Computed values

orthorhombic MnRh4Al3 (No. 47) by DFT (r2SCAN) -> stiffness coefficient c11 348 GPa, stiffness coefficient c12 132 GPa, stiffness coefficient c13 135 GPa, stiffness coefficient c22 354 GPa, stiffness coefficient c23 119 GPa, stiffness coefficient c33 361 GPa
orthorhombic YMg5Au2 (No. 71) by DFT (r2SCAN) -> stiffness coefficient c44 19.2 GPa, stiffness coefficient c55 47.4 GPa, stiffness coefficient c66 42.8 GPa
AgCuF4 (P21/c) by DFT (r2SCAN) -> stiffness coefficient c44 17.8 GPa, stiffness coefficient c55 28.5 GPa, stiffness coefficient c66 50.6 GPa, stiffness coefficient c15 26.2 GPa, stiffness coefficient c25 1.4 GPa, stiffness coefficient c35 34.8 GPa
Ag2NbF8 (C2/m) by r2SCAN+rVV10 -> stiffness coefficient c46 1.5 GPa
CdIn2Cl4 (Pbam) by r2SCAN+rVV10 -> stiffness coefficient c44 9.5 GPa, stiffness coefficient c55 11.9 GPa, stiffness coefficient c66 12.2 GPa
Na2Fe(SO4)2·4H2O (P21/c) by r2SCAN+U -> stiffness coefficient c11 58.5 GPa, stiffness coefficient c12 25.9 GPa, stiffness coefficient c13 28.3 GPa, stiffness coefficient c22 56.8 GPa, stiffness coefficient c23 19.5 GPa, stiffness coefficient c33 73.6 GPa
C12H6CdF2N2O4 (C2/c) by r2SCAN+rVV10 (remark: elastically unstable) -> stiffness coefficient c44 -2.6 GPa, stiffness coefficient c55 28.6 GPa, stiffness coefficient c66 13.6 GPa, stiffness coefficient c15 9.3 GPa, stiffness coefficient c25 -1.0 GPa, stiffness coefficient c35 23.5 GPa
monoclinic NiN2Se2 (No. 12) by r2SCAN+rVV10 -> stiffness coefficient c46 1.9 GPa
orthorhombic Ag3PtF8 (No. 21) by DFT (r2SCAN) (remark: elastically unstable) -> stiffness coefficient c11 21.6 GPa, stiffness coefficient c12 15.2 GPa, stiffness coefficient c13 21.5 GPa, stiffness coefficient c22 29.1 GPa, stiffness coefficient c23 26.9 GPa, stiffness coefficient c33 81.4 GPa
trigonal Zn7Al2 (No. 162) by DFT (r2SCAN) -> stiffness coefficient c11 118 GPa, stiffness coefficient c12 65.1 GPa, stiffness coefficient c13 79.9 GPa, stiffness coefficient c33 114 GPa, stiffness coefficient c44 47.3 GPa, stiffness coefficient c15 -16.9 GPa
orthorhombic Ba2MnScTe5 (No. 36) by r2SCAN+rVV10 -> stiffness coefficient c11 65.5 GPa, stiffness coefficient c12 21.5 GPa, stiffness coefficient c13 30.1 GPa, stiffness coefficient c22 38.1 GPa, stiffness coefficient c23 25.0 GPa, stiffness coefficient c33 45.4 GPa
triclinic YAg7F12 (No. 2) by DFT (r2SCAN) -> stiffness coefficient c44 13.5 GPa, stiffness coefficient c55 14.4 GPa, stiffness coefficient c66 8.6 GPa, stiffness coefficient c14 -4.6 GPa, stiffness coefficient c15 -2.5 GPa, stiffness coefficient c16 -1.6 GPa